Computed values

formula, symmetry, system, theory, remark, result
Ba2SrWO6, C2/m, lanthanum on the barium site, r²SCAN with HSE06 band edges, further charges may be stable, number of unpaired electrons in the +1 charge state 0.00; number of unpaired electrons in the 0 charge state 1
MgBeSi2P4, I-4, "aluminum on the silicon site, 2d position, fractional coordinates 0, 0.5, 0.75", r²SCAN with HSE06 band edges, -, number of unpaired electrons in the 0 charge state 1; number of unpaired electrons in the -1 charge state 0.00
C9H7NO4Zn, C2/c, "fluorine on the oxygen site, 8f site at (0.06, 0.1, 0.57)", r²SCAN+rVV10 with HSE06 band edges, -, number of unpaired electrons in the +1 charge state 0.00; number of unpaired electrons in the 0 charge state 1; number of unpaired electrons in the -1 charge state 0.00
ferroelectric orthorhombic ZrO2, -, magnesium in an interstitial position, r²SCAN with HSE06 band edges, further charges may be stable, number of unpaired electrons in the +2 charge state 0.00; number of unpaired electrons in the +1 charge state 1
wurtzite-stannite Cu2CdGeS4, Pmn21, Cr on Cu's site, r²SCAN with HSE06 band edges, -, number of unpaired electrons in the +1 charge state 4; number of unpaired electrons in the 0 charge state 5
2H-MoS2, -, indium on the molybdenum site, r²SCAN+rVV10 with HSE06 band edges, further charges may be stable, number of unpaired electrons in the 0 charge state 1
orthorhombic-I HfO2, Pbca, Ni on Hf's site, r²SCAN with HSE06 band edges, further charges may be stable, number of unpaired electrons in the +4 charge state 0.00; number of unpaired electrons in the +3 charge state 1; number of unpaired electrons in the +2 charge state 0.00; number of unpaired electrons in the 0 charge state 0.00; number of unpaired electrons in the -1 charge state 3; number of unpaired electrons in the -2 charge state 2
HgCd2S3, Cmc21, S on Cd's site, r²SCAN+rVV10 with HSE06 band edges, further charges may be stable, number of unpaired electrons in the +2 charge state 0.00; number of unpaired electrons in the +1 charge state 1; number of unpaired electrons in the 0 charge state 0.00
Ca2P2S6, P21/c, "selenium on the sulfur site, 4e Wyckoff site, (x, y, z) = (0.27, 0.69, 0.95)", r²SCAN with HSE06 band edges, further charges may be stable, number of unpaired electrons in the +2 charge state 0.00; number of unpaired electrons in the +1 charge state 1; number of unpaired electrons in the 0 charge state 0.00
Ca3Al3NbSi2O14, P321, boron on the silicon site, r²SCAN with HSE06 band edges, -, number of unpaired electrons in the +2 charge state 1; number of unpaired electrons in the +1 charge state 0.00; number of unpaired electrons in the 0 charge state 1; number of unpaired electrons in the -1 charge state 0.00
SrCuSb, P63/mmc, chromium on the copper site, r²SCAN+rVV10 with HSE06 band edges, -, number of unpaired electrons in the 0 charge state 5
mullite-type Bi2Al4O9, -, "nitrogen on the oxygen site, Wyckoff position 4g (0.14, 0.07, 0)", r²SCAN with HSE06 band edges, further charges may be stable, number of unpaired electrons in the +2 charge state 1; number of unpaired electrons in the 0 charge state 1; number of unpaired electrons in the -1 charge state 0.00
Li2In2SiSe6, Cc, "lithium on the indium site, 4a position with (x, y, z) = (0.34, 0.07, 0.01)", r²SCAN+rVV10 with HSE06 band edges, further charges may be stable, number of unpaired electrons in the 0 charge state 0.00; number of unpaired electrons in the -1 charge state 1; number of unpaired electrons in the -2 charge state 0.00
α-AlF3, -, magnesium on the aluminum site, r²SCAN with HSE06 band edges, further charges may be stable, number of unpaired electrons in the 0 charge state 1; number of unpaired electrons in the -1 charge state 0.00
Rb2AgNbS4, Fddd, niobium on the silver site, r²SCAN+rVV10 with HSE06 band edges, -, number of unpaired electrons in the +1 charge state 1; number of unpaired electrons in the 0 charge state 0.00; number of unpaired electrons in the -1 charge state 1
SrCu2GeS4, P3221, chromium on the copper site, r²SCAN with HSE06 band edges, -, number of unpaired electrons in the +1 charge state 4; number of unpaired electrons in the 0 charge state 5
ordered Cd0.5Zn0.5S, Pmc21, zinc monovacancy, r²SCAN with HSE06 band edges, further charges may be stable, number of unpaired electrons in the +2 charge state 0.00; number of unpaired electrons in the -1 charge state 1; number of unpaired electrons in the -2 charge state 0.00
defect chalcopyrite ZnGa2S4, -, "gallium monovacancy, site multiplicity 2, Wyckoff letter b, coordinates 0, 0, 0.5", r²SCAN with HSE06 band edges, further charges may be stable, number of unpaired electrons in the +3 charge state 0.00; number of unpaired electrons in the +2 charge state 1; number of unpaired electrons in the +1 charge state 0.00; number of unpaired electrons in the -1 charge state 2; number of unpaired electrons in the -2 charge state 1; number of unpaired electrons in the -3 charge state 0.00
C2H9BKN, P21/c, boron monovacancy, r²SCAN+rVV10 with HSE06 band edges, -, number of unpaired electrons in the +1 charge state 0.00; number of unpaired electrons in the 0 charge state 1; number of unpaired electrons in the -1 charge state 0.00
monoclinic AlNbO4, C2/m, Al vacancy, r²SCAN with HSE06 band edges, further charges may be stable, number of unpaired electrons in the +1 charge state 0.00; number of unpaired electrons in the 0 charge state 1; number of unpaired electrons in the -1 charge state 0.00; number of unpaired electrons in the -2 charge state 1; number of unpaired electrons in the -3 charge state 0.00
aragonite CaCO3, -, lithium in an interstitial position, r²SCAN with HSE06 band edges, -, number of unpaired electrons in the +1 charge state 0.00; number of unpaired electrons in the 0 charge state 1
Sc2WO6, P42/mnm, "carbon on the oxygen site, 8j site at (0.31, 0.31, 0.35)", r²SCAN with HSE06 band edges, further charges may be stable, number of unpaired electrons in the +4 charge state 0.00; number of unpaired electrons in the +3 charge state 1; number of unpaired electrons in the -2 charge state 0.00
Ca4(CN2)N2, Pnma, "lithium on the calcium site, multiplicity 4, Wyckoff letter c, fractional position 0.11, 0.25, 0.17", r²SCAN with HSE06 band edges, -, number of unpaired electrons in the +3 charge state 2; number of unpaired electrons in the 0 charge state 1; number of unpaired electrons in the -1 charge state 0.00
Lu5GaS9, P-1, interstitial Lu, r²SCAN with HSE06 band edges, further charges may be stable, number of unpaired electrons in the +3 charge state 0.00; number of unpaired electrons in the +2 charge state 1; number of unpaired electrons in the +1 charge state 0.00